* rocksalt CdSe, +1% (001) biaxial strain: r²SCAN density of states N(E) averaged over approximately E_F ± 0.2 eV 0.160 states/eV per atom, ⟨v_F⟩ 3.048 10⁵ m/s, strain energy 1.773 meV/atom, mean in-plane stress (negative in compression) 1.207 GPa
* SrNH in Pnma, S on N's site, in the growth that favours it most: r2SCAN with HSE06 band edges (remark: further charges may be stable) formation energy with the Fermi level at midgap 0.95 eV
* junction between CaTiO3 and AgSbO3, (001) orientation, at the in-plane lattice constant of CaTiO3: a dielectric-dependent hybrid+SOC valence band step from the second layer to the first layer -0.559 eV, calculated bandgap of the first layer 3.919 eV, calculated bandgap of the second layer 1.189 eV
* BaCu2S2(210) in Pnma, #62, terminated by S over S and Ba, from the bulk band edges: HSE surface electron affinity χ 2.66 eV
* 61.4HfO2-32.8SrO-5.8Ta2O5 glass (mol%): r2SCAN+rVV10 (remark: a learned potential made the glass) k_min(300 K) in the Cahill-Pohl model 0.79 W m⁻¹ K⁻¹, high-T Cahill-Watson-Pohl minimum thermal conductivity 0.86 W m⁻¹ K⁻¹, longitudinal sound speed c_L 4.39 km/s, transverse sound velocity v_t 2.29 km/s
* V5SiC2 in Cmcm, #63: r²SCAN calculated VBM–CBM gap 0.00 eV
* Sr3ZnPdO6 in R-3c, #167: r2SCAN+SOC magnitude of the valence-band spin splitting 0.00 meV, valence-band spin-splitting coefficient α 0.00 eV Å, spin splitting Δ_CB 0.00 meV, conduction-band spin-splitting coefficient α 0.00 eV Å
* Nd3GaO6 in Cmc21, #36, T/K = 600: r²SCAN 50% thermal conductivity accumulation frequency 50 cm-1, 90% thermal conductivity accumulation frequency 144 cm-1
* In4NPAs2 in Amm2, #38: GGA-PBEsol bulk modulus K 68 GPa
* Sr2NCl in Fd-3m, #227: WC calculated lowest direct bandgap 1.320 eV
* Sr2NpZrO6 in C2/m, #12: r2SCAN+U energy above the ground-state hull 26 meV/atom, density 6.65 g/cc
* Ir2InPb in P4/mmm, #123: AM05 calculated VBM–CBM gap 0.00 eV
* BaCrTe3 in Pbcm, #57: r2SCAN+rVV10 average volume per atom 30.7 Å3/atom
* Zn2Sn2As3Sb in C2, -2.4% biaxial strain in the (001) plane: SG4 average volume per atom 25.7 Å3/atom
* FeNi2Pt8 in C2/m, #12: r²SCAN Fermi-level density of states 0.84 per eV per atom
* Nb5WOs2(10-10) in R-3m, #166: r²SCAN E_surf 3.04 J/m²